r2SCAN+U gives Fe₂MgCu₃O₈ in No. 166 (T/K = 300) a cubic anharmonic force as a percentage of the harmonic force at classical thermal displacements of 20, a four-phonon percentage of the total scattering rate of heat-carrying phonons of 4 and a 100 × κ_C/(κ_P + κ_C) of 6.

r2SCAN+U predicts that MnIn(BO3)2 in P-1 (at 300 K) has a cubic anharmonic force as a percentage of the harmonic force at classical thermal displacements of 13, a four-phonon percentage of the total scattering rate of heat-carrying phonons of 4 and a 100 × κ_C/(κ_P + κ_C) of 2.

r2SCAN+rVV10 predicts that LaGaSe2 in Pm (at 600 K) has a cubic anharmonic force as a percentage of the harmonic force at classical thermal displacements of 24, a four-phonon percentage of the total scattering rate of heat-carrying phonons of 10 and a 100 × κ_C/(κ_P + κ_C) of 7.

r2SCAN+U gives TiCr₂O₄ in No. 141 (T/K = 600) a cubic anharmonic force as a percentage of the harmonic force at classical thermal displacements of 25, a four-phonon percentage of the total scattering rate of heat-carrying phonons of 31 and a 100 × κ_C/(κ_P + κ_C) of 18.